Simulation summary

I-42d AgAlSe2(101) on I-42d CuBSe2(101) / r2SCAN+rVV10 with HSE06 band edges / barrier height for holes going from AgAlSe2 to CuBSe2 -0.665 eV / barrier height for electrons going from CuBSe2 to AgAlSe2 -0.697 eV
Al2Cr5CN2 (R-3m, no. 166), magnetic moments reversed on every other (11-20) plane / GAM / net magnetic moment μ 0.00 μB/atom
AgK2SbO4 (I-4, no. 82), (001) in-plane biaxial strain of +1% / vdW-DF3-opt2 / cell volume per atom 18.3 A^3/atom
ScN (100) [Fm-3m]/Ga2S3 (010) [Cc] junction / r2SCAN+rVV10 / shortest interfacial contact distance 1.94 Å